Calculated properties

TbPO4 (space group P21/c) | r2SCAN, quasi-harmonic to first order | mean linear thermal expansion coefficient at 300 K from r2SCAN 7.6 ×10⁻⁶ K⁻¹ | mean linear CTE (300–1000 K, r2SCAN) 8.7 ×10⁻⁶ K⁻¹ | mode-averaged Grüneisen parameter at 300 K calculated with the r²SCAN functional 1.26 | constant-volume thermal pressure coefficient at 300 K from the r2SCAN functional 3.04 MPa/K
half-Heusler HfIrSb | r2SCAN, quasi-harmonic to first order | mean linear thermal expansion coefficient at 300 K from r2SCAN 6.3 ×10⁻⁶ K⁻¹ | mean linear CTE (300–1000 K, r2SCAN) 6.6 ×10⁻⁶ K⁻¹ | mode-averaged Grüneisen parameter at 300 K calculated with the r²SCAN functional 1.68
MoAlSi (space group P3212, No. 153) | r2SCAN, quasi-harmonic to first order | mean linear thermal expansion coefficient at 300 K from r2SCAN 7.2 ×10⁻⁶ K⁻¹ | mean linear CTE (300–1000 K, r2SCAN) 8.1 ×10⁻⁶ K⁻¹ | mode-averaged Grüneisen parameter at 300 K calculated with the r²SCAN functional 1.58 | constant-volume thermal pressure coefficient at 300 K from the r2SCAN functional 4.01 MPa/K; vs experimental value: MoAlSi (TaSi2 type, P6222): linear thermal expansion coefficient = 8.9 10⁻⁶/K (along a, mean up to 800 C, X-ray lattice parameters)
LuCrB4 (space group Pbam, No. 55) | r2SCAN, quasi-harmonic to first order | mean linear thermal expansion coefficient at 300 K from r2SCAN 5.9 ×10⁻⁶ K⁻¹ | mean linear CTE (300–1000 K, r2SCAN) 7.8 ×10⁻⁶ K⁻¹ | mode-averaged Grüneisen parameter at 300 K calculated with the r²SCAN functional 1.30 | constant-volume thermal pressure coefficient at 300 K from the r2SCAN functional 3.59 MPa/K
Zn5I2O12 (space group R-3) | r2SCAN, quasi-harmonic to first order | mean linear thermal expansion coefficient at 300 K from r2SCAN 9.8 ×10⁻⁶ K⁻¹ | mean linear CTE (300–1000 K, r2SCAN) 11.2 ×10⁻⁶ K⁻¹ | mode-averaged Grüneisen parameter at 300 K calculated with the r²SCAN functional 1.32 | constant-volume thermal pressure coefficient at 300 K from the r2SCAN functional 3.89 MPa/K
Tb3Te4Br (space group Pnma, No. 62) | r2SCAN, quasi-harmonic to first order | mean linear thermal expansion coefficient at 300 K from r2SCAN 13.4 ×10⁻⁶ K⁻¹ | mode-averaged Grüneisen parameter at 300 K calculated with the r²SCAN functional 1.31 | constant-volume thermal pressure coefficient at 300 K from the r2SCAN functional 1.66 MPa/K | axial thermal expansivity along a at T = 300 K from r²SCAN 6.4 ×10⁻⁶ K⁻¹ | r2SCAN b-axis CTE at 300 K 12.2 ×10⁻⁶ K⁻¹ | c-axis CTE at 300 K (r2SCAN) 21.7 ×10⁻⁶ K⁻¹
Nd2MgPtO6 (space group P21/c, No. 14) | r2SCAN, quasi-harmonic to first order | mean linear thermal expansion coefficient at 300 K from r2SCAN 7.1 ×10⁻⁶ K⁻¹ | mean linear CTE (300–1000 K, r2SCAN) 8.5 ×10⁻⁶ K⁻¹ | mode-averaged Grüneisen parameter at 300 K calculated with the r²SCAN functional 1.31 | constant-volume thermal pressure coefficient at 300 K from the r2SCAN functional 3.48 MPa/K
TmCo3B2 (space group P6/mmm, No. 191) | r2SCAN, quasi-harmonic to first order | mean linear thermal expansion coefficient at 300 K from r2SCAN 8.0 ×10⁻⁶ K⁻¹ | mean linear CTE (300–1000 K, r2SCAN) 9.5 ×10⁻⁶ K⁻¹ | mode-averaged Grüneisen parameter at 300 K calculated with the r²SCAN functional 1.57 | constant-volume thermal pressure coefficient at 300 K from the r2SCAN functional 5.08 MPa/K
SrPt3Al2 (space group P6/mmm) | r2SCAN, quasi-harmonic to first order | mean linear thermal expansion coefficient at 300 K from r2SCAN 10.1 ×10⁻⁶ K⁻¹ | mean linear CTE (300–1000 K, r2SCAN) 10.6 ×10⁻⁶ K⁻¹ | mode-averaged Grüneisen parameter at 300 K calculated with the r²SCAN functional 1.94 | constant-volume thermal pressure coefficient at 300 K from the r2SCAN functional 4.13 MPa/K | axial thermal expansivity along a at T = 300 K from r²SCAN 11.7 ×10⁻⁶ K⁻¹ | r2SCAN b-axis CTE at 300 K 11.7 ×10⁻⁶ K⁻¹
Fe5Co4Si3 (space group P3m1) | r2SCAN, quasi-harmonic to first order | mean linear thermal expansion coefficient at 300 K from r2SCAN 9.3 ×10⁻⁶ K⁻¹ | mean linear CTE (300–1000 K, r2SCAN) 10.5 ×10⁻⁶ K⁻¹ | mode-averaged Grüneisen parameter at 300 K calculated with the r²SCAN functional 1.86 | constant-volume thermal pressure coefficient at 300 K from the r2SCAN functional 6.28 MPa/K
NaCaC2N (space group Cm) | r2SCAN, quasi-harmonic to first order | mean linear thermal expansion coefficient at 300 K from r2SCAN 15.0 ×10⁻⁶ K⁻¹ | mean linear CTE (300–1000 K, r2SCAN) 16.5 ×10⁻⁶ K⁻¹ | mode-averaged Grüneisen parameter at 300 K calculated with the r²SCAN functional 1.35
ReAlSi (space group I4mm) | r2SCAN, quasi-harmonic to first order | mean linear thermal expansion coefficient at 300 K from r2SCAN 6.4 ×10⁻⁶ K⁻¹ | mean linear CTE (300–1000 K, r2SCAN) 7.1 ×10⁻⁶ K⁻¹ | mode-averaged Grüneisen parameter at 300 K calculated with the r²SCAN functional 1.62 | constant-volume thermal pressure coefficient at 300 K from the r2SCAN functional 4.20 MPa/K